DFT results

orthorhombic PbBaO3, conduction-band electrons by r2SCAN + SOC (remark: The undoped crystal's own electrons and holes change the coefficient by 10 μV/K or more up to 10¹⁸ per cm³ at 300 K, up to 10¹⁹ at 600 K and up to 10²⁰ at 900 K, and the second set's often at heavier doping and lower temperature too. Those values hang on the gap, and on giving electrons and holes the same relaxation time. r2SCAN usually makes a gap too narrow. HSE06 gives these bands a gap of 0.49 eV) → thermoelectric power at 600 K and a carrier density of 1e+18 cm⁻³ -67 uV/K, thermoelectric power at 600 K and a carrier density of 1e+19 cm⁻³ -177 uV/K, thermoelectric power at 600 K and a carrier density of 1e+20 cm⁻³ -126 uV/K
AuAlSe2 (P42/m), holes by HSE06 + SOC → thermoelectric power at 600 K and a carrier density of 1e+18 cm⁻³ 603 uV/K, thermoelectric power at 600 K and a carrier density of 1e+19 cm⁻³ 405 uV/K, thermoelectric power at 600 K and a carrier density of 1e+20 cm⁻³ 215 uV/K, thermoelectric power at 600 K and a carrier density of 1e+21 cm⁻³ 68 uV/K